- TlSH in Cmcm, no. 63: r2SCAN electron DOS effective mass 0.37 m_0, effective density of states in the conduction band at 300 K 5.5e+18 cm^-3, E_CB2 − E_CB1 0.61 eV, effective mass of holes 0.35 m_0, hole DOS mass m_dh 0.39 m_0, 300 K effective density of valence-band states N_V 6.2e+18 cm^-3
- K3CeP2 in Ibam, no. 72: r2SCAN+rVV10 electron DOS effective mass 0.69 m_0, effective density of states in the conduction band at 300 K 1.5e+19 cm^-3, E(next same-spin CB) − E(lowest CB) 0.10 eV, hole DOS mass m_dh 24 m_0, 300 K effective density of valence-band states N_V 2.9e+21 cm^-3, ΔE to next VB (same spin) 0.73 eV
- Zn3MnS4 in P3m1: r2SCAN electron DOS effective mass 4.2 m_0, effective density of states in the conduction band at 300 K 2.2e+20 cm^-3, E(next same-spin CB) − E(lowest CB) 0.00 eV, effective mass of holes 6.6 m_0, hole DOS mass m_dh 7.3 m_0, 300 K effective density of valence-band states N_V 4.9e+20 cm^-3
- K3Nd2HoO6 in C2/m: r2SCAN electron DOS effective mass 1.4 m_0, effective density of states in the conduction band at 300 K 4.1e+19 cm^-3, E_CB2 − E_CB1 0.65 eV, effective mass of holes 3.5 m_0, hole DOS mass m_dh 6.5 m_0, 300 K effective density of valence-band states N_V 4.1e+20 cm^-3
- Rb2NaVF6 in R-3m, no. 166: r2SCAN+U electron DOS effective mass 12 m_0, effective density of states in the conduction band at 300 K 1.1e+21 cm^-3, E(next same-spin CB) − E(lowest CB) 2.09 eV, energy of the opposite-spin conduction band minimum above the CBM 1.24 eV, effective mass of holes 33 m_0, hole DOS mass m_dh 17 m_0
- Na3LaNp2Se6 in C2/m, no. 12: r2SCAN+rVV10 electron DOS effective mass 0.72 m_0, effective density of states in the conduction band at 300 K 1.5e+19 cm^-3, E(next same-spin CB) − E(lowest CB) 0.35 eV, energy of the opposite-spin conduction band minimum above the CBM 0.38 eV, effective mass of holes 1.2 m_0, hole DOS mass m_dh 1.6 m_0
- Li2Zr2CoIrSn2 in P-4m2, no. 115: r2SCAN electron DOS effective mass 2.7 m_0, effective density of states in the conduction band at 300 K 1.1e+20 cm^-3, E_CB2 − E_CB1 0.54 eV, effective mass of holes 1.3 m_0, hole DOS mass m_dh 2.3 m_0, 300 K effective density of valence-band states N_V 8.7e+19 cm^-3
- formicaite (C2H2CaO4): r2SCAN+rVV10 electron DOS effective mass 6.9 m_0, effective density of states in the conduction band at 300 K 4.6e+20 cm^-3, E_CB2 − E_CB1 0.00 eV, effective mass of holes 9.2 m_0, hole DOS mass m_dh 11 m_0, 300 K effective density of valence-band states N_V 8.6e+20 cm^-3
- Ag4CuF6 in P4/mnc, no. 128: r2SCAN electron DOS effective mass 0.34 m_0, effective density of states in the conduction band at 300 K 5.1e+18 cm^-3, E(next same-spin CB) − E(lowest CB) 0.45 eV, energy of the opposite-spin conduction band minimum above the CBM 0.19 eV, hole DOS mass m_dh 28 m_0, 300 K effective density of valence-band states N_V 3.8e+21 cm^-3
- InS in I4/mmm: r2SCAN electron DOS effective mass 0.85 m_0, effective density of states in the conduction band at 300 K 1.9e+19 cm^-3, E_CB2 − E_CB1 3.77 eV, effective mass of holes 0.29 m_0, hole DOS mass m_dh 0.75 m_0, 300 K effective density of valence-band states N_V 1.6e+19 cm^-3
- Ca5Sn3S11 in P-1: r2SCAN+rVV10 electron DOS effective mass 0.75 m_0, effective density of states in the conduction band at 300 K 1.6e+19 cm^-3, E_CB2 − E_CB1 0.26 eV, effective mass of holes 1.9 m_0, hole DOS mass m_dh 3.1 m_0, 300 K effective density of valence-band states N_V 1.4e+20 cm^-3
- Tl2TiSb2Se6 in C2/m, no. 12: r2SCAN+rVV10 electron DOS effective mass 9.7 m_0, effective density of states in the conduction band at 300 K 7.6e+20 cm^-3, E_CB2 − E_CB1 0.00 eV, effective mass of holes 0.21 m_0, hole DOS mass m_dh 0.27 m_0, 300 K effective density of valence-band states N_V 3.5e+18 cm^-3
- La2CuTiSe5 in Cmc21: r2SCAN electron DOS effective mass 1.7 m_0, effective density of states in the conduction band at 300 K 5.6e+19 cm^-3, E(next same-spin CB) − E(lowest CB) 0.00 eV, effective mass of holes 3.8 m_0, hole DOS mass m_dh 6.6 m_0, 300 K effective density of valence-band states N_V 4.3e+20 cm^-3
- K2PbO3 in P63/mcm, no. 193: r2SCAN electron DOS effective mass 0.41 m_0, effective density of states in the conduction band at 300 K 6.6e+18 cm^-3, E_CB2 − E_CB1 0.57 eV, effective mass of holes 10 m_0, hole DOS mass m_dh 21 m_0, 300 K effective density of valence-band states N_V 2.3e+21 cm^-3
- MnSiF6 in R-3, no. 148: r2SCAN+U electron DOS effective mass 0.59 m_0, effective density of states in the conduction band at 300 K 1.1e+19 cm^-3, E(next same-spin CB) − E(lowest CB) 0.42 eV, ΔE to next VB (same spin) 0.00 eV
- Cs2KLuF6 in I4/m: r2SCAN electron DOS effective mass 0.47 m_0, effective density of states in the conduction band at 300 K 8.2e+18 cm^-3, E_CB2 − E_CB1 1.11 eV, splitting of the top two valence bands 0.00 eV
- TlZnInS3 in P21/m: r2SCAN+rVV10 electron DOS effective mass 0.99 m_0, effective density of states in the conduction band at 300 K 2.5e+19 cm^-3, E_CB2 − E_CB1 0.00 eV, effective mass of holes 0.82 m_0, hole DOS mass m_dh 2.7 m_0, 300 K effective density of valence-band states N_V 1.1e+20 cm^-3
- TiVO3 in R3c, no. 161: r2SCAN+U electron DOS effective mass 10 m_0, effective density of states in the conduction band at 300 K 8.1e+20 cm^-3, E(next same-spin CB) − E(lowest CB) 0.00 eV, effective mass of holes 2.8 m_0, hole DOS mass m_dh 3.3 m_0, 300 K effective density of valence-band states N_V 1.5e+20 cm^-3
- K3Sr2RhO6 in C2/m, no. 12: r2SCAN electron DOS effective mass 12 m_0, effective density of states in the conduction band at 300 K 9.9e+20 cm^-3, E(next same-spin CB) − E(lowest CB) 0.01 eV, effective mass of holes 12 m_0, hole DOS mass m_dh 15 m_0, 300 K effective density of valence-band states N_V 1.5e+21 cm^-3
- Cs2Gd6N2Te7 in C2/m, no. 12: r2SCAN+rVV10 electron DOS effective mass 1.3 m_0, effective density of states in the conduction band at 300 K 3.5e+19 cm^-3, E(next same-spin CB) − E(lowest CB) 0.43 eV, effective mass of holes 0.41 m_0, hole DOS mass m_dh 0.70 m_0, 300 K effective density of valence-band states N_V 1.5e+19 cm^-3
- K2MnPo2 in Ibam, no. 72: r2SCAN+rVV10 electron DOS effective mass 0.29 m_0, effective density of states in the conduction band at 300 K 3.8e+18 cm^-3, E(next same-spin CB) − E(lowest CB) 0.50 eV, effective mass of holes 4.0 m_0, hole DOS mass m_dh 6.2 m_0, 300 K effective density of valence-band states N_V 3.9e+20 cm^-3
- AgHg2GaS4 in I-42m, no. 121: r2SCAN electron DOS effective mass 0.092 m_0, effective density of states in the conduction band at 300 K 7e+17 cm^-3, E_CB2 − E_CB1 2.99 eV, effective mass of holes 1.1 m_0, hole DOS mass m_dh 2.1 m_0, 300 K effective density of valence-band states N_V 7.5e+19 cm^-3
- CsBaFe3F12 in C2/c, no. 15: r2SCAN+U electron DOS effective mass 25 m_0, effective density of states in the conduction band at 300 K 3.1e+21 cm^-3, E(next same-spin CB) − E(lowest CB) 0.00 eV, effective mass of holes 28 m_0, hole DOS mass m_dh 13 m_0, 300 K effective density of valence-band states N_V 1.2e+21 cm^-3
- C4H5N3O2 in P21/c, no. 14: r2SCAN+rVV10 electron DOS effective mass 4.1 m_0, effective density of states in the conduction band at 300 K 2.1e+20 cm^-3, E_CB2 − E_CB1 0.00 eV, effective mass of holes 8.0 m_0, hole DOS mass m_dh 9.9 m_0, 300 K effective density of valence-band states N_V 7.8e+20 cm^-3